Simulation summary

HSE06 run on non-crystalline tantalum-oxygen (28.6 at.% Ta and 71.4 at.% O), Cuᵢ defect, site-averaged (remark: this method failed its lab check; a learned potential made the glass; the carrier often lies away from the defect) finished: donor level (+/0) above Ev = 4.46 eV, donor level (+/0) below Ec = 0.42 eV, acceptor level (0/−) above Ev = 4.34 eV, acceptor level (0/−) below Ec = 0.54 eV, transition level (+/−) above Ev = 4.40 eV, transition level (+/−) below Ec = 0.48 eV
r2SCAN run on UNp₂F₁₁ (Ibam), Np-237 Mossbauer data finished: neptunium isomer shift referenced to NpAl₂ = 15 mm/s
r2SCAN run on Li₃Lu(BO₃)₂ (P2₁/c) finished: occupation n_5d per Lu atom = 1.2, barycentre of the filled part of the Lu 5d band referenced to the valence band edge Ev = -3.33 eV, occupation n_4f per Lu atom = 14, barycentre of the filled part of the Lu 4f band referenced to the valence band edge Ev = -1.66 eV, occupation n_2p per B atom = 1.0, barycentre of the filled part of the B 2p band referenced to the valence band edge Ev = -4.36 eV
r2SCAN+U+rVV10 run on Fr₃Co₂Br₈ (R3̄m) finished: Co magnetic moment = 2.50 μ_B
r2SCAN run on Sr₂Zn₆Sn₃ (P6̄2m) finished: unscreened free-carrier plasma energy ħω_p = 2.90 eV, lowest unscreened intraband plasma energy over electric-field directions = 2.06 eV, lowest plasmon frequency = 11.76 eV, interband absorption edge = 0.40 eV, solar absorptance at zero transmittance = 46 %, luminous transmittance of a 10 nm thick film = 14 %
r2SCAN+rVV10 run on FrLuMnSe₃ (Cmcm) finished: average electron effective mass = 2.10 m₀
r2SCAN+U run on KNaUBr₆ (P3̄1c) finished: barycentre of the filled part of the Br 4p band referenced to the valence band edge Ev = -1.70 eV
r2SCAN run on LiScUS4 (Imma) finished: unsigned on-site spin magnetic moment (U, w/ SOC) = 1.77 μ_B, total spin mag. moment incl. SO coupling = 1.90 μB per formula unit
SCAN run on ordered Hf₀.₂₅Zr₀.₂₅Ti₀.₅NbGe (Amm2), at 4 GPa finished: average DOS within approximately ±0.4 eV of the Fermi level = 0.502 states/eV per atom
HSE06 + spin-orbit coupling run on aphthitalite (K₁.₅Na₀.₅SO₄), electrons in the conduction band finished: thermoelectric power (TEP) at 600 K with doping of 1e+18 per cubic centimetre = -496 μV/K, thermoelectric power (TEP) at 600 K with doping of 1e+19 per cubic centimetre = -300 μV/K, thermoelectric power (TEP) at 600 K with doping of 1e+20 per cubic centimetre = -126 μV/K
HSE06 + spin-orbit coupling run on SrAl₂Ge₂ (P3̄m1) finished: undoped thermopower at 300 K with ∇T along a = -90 μV/K, undoped thermopower at 600 K with ∇T along a = -102 μV/K, undoped thermopower at 900 K with ∇T along a = -109 μV/K, intrinsic c-axis thermopower at 300 K = 18 μV/K, intrinsic c-axis thermopower at 600 K = 47 μV/K, intrinsic c-axis thermopower at 900 K = 62 μV/K
r2SCAN+rVV10 run on Cmcm KCuO2(110) on Fd-3m Si(110) finished: W_sep = 2.19 J/m2, shortest interfacial contact distance = 1.59 Å, interface dipole potential = -2.21 eV
HSE06 run on chalcopyrite MgSiP₂, Al_Mg defect (remark: further charges may be stable) finished: donor level (+/0) above Ev = 1.95 eV, donor level (+/0) below Ec = 0.05 eV
HSE06 run on diamond cubic Si (Fd3̄m), Sn_Si–Hᵢ complex finished: total magnetic moment in charge state +1 = 0 μ_B, total magnetic moment in charge state -1 = 0 μ_B
r2SCAN+rVV10 with HSE06 band edges run on Zn₂SnO₄(100) (Imma) [spinel (110)]/K₃AuO(110) (Pm3̄m) finished: barrier height for holes going from Zn₂SnO₄ to K₃AuO = -1.98 eV, barrier height for electrons going from K₃AuO to Zn₂SnO₄ = -0.573 eV
r2SCAN+rVV10 run on Ba2SiP2 (P21/c) finished: elastic constant C46 = -5.5 GPa
r2SCAN run on NbNi4Zn5 (P4/mmm) finished: elastic constant C11 = 189 GPa, elastic constant C12 = 162 GPa, elastic constant C13 = 159 GPa, elastic constant C33 = 170 GPa, elastic constant C44 = 125 GPa, elastic constant C66 = 96.1 GPa
SevenNet-0 (machine-learned potential) run on Ba2Cd2O2SeTe (P3m1) finished: formation energy per atom = -1.6 eV/atom
r2SCAN+rVV10 run on C₃₀H₁₀Eu₄O₂₆ (P1̄) finished: magnetic moment = 0.2 μB/atom
r2SCAN run on Cu₆ZnIn (Pmm2) finished: occupation n_3d per Cu atom = 9.8, mean energy of the filled copper 3d states measured from the Fermi level = -3.24 eV, occupation n_3d per Zn atom = 10, mean energy of the filled zinc 3d states measured from the Fermi level = -7.61 eV, occupation n_5s per In atom = 1.3, mean energy of the filled indium 5s states measured from the Fermi level = -6.70 eV
r2SCAN+rVV10 run on CaInP (P4/nmm) finished: shear modulus of elasticity = 29 GPa, Young's modulus = 72.8 GPa
r2SCAN run on BaSnNb₂O₈ (C2/m) finished: conduction-band density-of-states effective mass = 8.7 m₀, NC (300 K) = 6.4e+20 cm^-3, ΔE to next CB = 0.69 eV, mh* = 2.4 m₀, hole DOS effective mass = 2.6 m₀, hole effective density of states (Nv) at 300 K = 1.1e+20 cm^-3
r2SCAN run on Fe₄Ni₅Pt₂ (C2/m) finished: Pt magnetic moment = 0.33 μ_B
r2SCAN+rVV10 run on non-crystalline Sn₀.₅₇In₀.₂₂Zn₀.₁₁Ga₀.₁Ox (remark: a learned potential made the glass) finished: cv (harmonic, 100 K) = 0.165 J g⁻¹ K⁻¹, cv (harmonic, 150 K) = 0.244 J g⁻¹ K⁻¹, cv (harmonic, 200 K) = 0.306 J g⁻¹ K⁻¹, cv (harmonic, 250 K) = 0.353 J g⁻¹ K⁻¹, cv (harmonic, 300 K) = 0.386 J g⁻¹ K⁻¹, cv (harmonic, 400 K) = 0.429 J g⁻¹ K⁻¹